Simulation summary

- CrB-type PrNi: HSEsol unit-cell volume (Z = 4) 171.1 Å³
- BaAu2 in P6/mmm: r²SCAN+SOC cell volume 84.68 Å³, number of atoms in the cell 3, volume per atom 28.23 Å³
- PtSi in C2/m: DFT-PBEsol unit-cell volume 248.7 Å³, number of atoms in the cell 16
- CaBi2O4 in C2/m: r²SCAN+rVV10 unit-cell volume (Z = 2) 236.6 Å³, volume per atom 16.90 Å³
- BaPtGe in P2_13: DFT-r2SCAN volume of the conventional unit cell (Z = 4) 313.2 Å³
- Hf3LiAl2 in P4/mmm: r²SCAN+SOC cell volume (6 atoms) 113.4 Å³, volume per atom 18.91 Å³
- L10 NiFe: DFT-r2SCAN conventional cell volume (Z = 1) 22.31 Å³
- Hg6SeTe5 in P3m1: DFT (LDA) cell volume V 395.2 Å³, number of formula units Z 1, volume per atom 32.94 Å³
- InSbSe2Te in Cm: rVV10 volume of the conventional unit cell (10 atoms) 294.5 Å³
- MgZnSi4O10 in Amm2: rigid-ion Morse (force field) (remark: doubtful: it relaxed to a cell whose proportions differ from the given one's by over 8%) cell volume (32 atoms) 320.7 Å³
- Ti6GaC5Sb in P-6m2: DFT-r2SCAN volume of the conventional unit cell (Z = 2) 328.1 Å³, volume per atom 12.62 Å³
- ScIrTe3 in R-3: r²SCAN+rVV10 unit cell volume (hexagonal axes) 774.3 Å³, number of atoms in the cell 30
- BeCdHg2Zn4Se4Te4 in Fmm2: DFT-PBEsol unit cell volume (64 atoms) 1693 Å³
- ZnSnO3 in C2/m: PET-MAD-S 1.6 (machine-learned potential) conventional cell volume (Z = 4) 244.0 Å³
- Co3Ni3GeSi5 in Pmm2: DFT-PBEsol cell volume (12 atoms) 136.1 Å³
- Ca3YMn3O3(BO3)4 in Pm: r²SCAN+U unit-cell volume (Z = 2) 574.1 Å³, volume per atom 11.04 Å³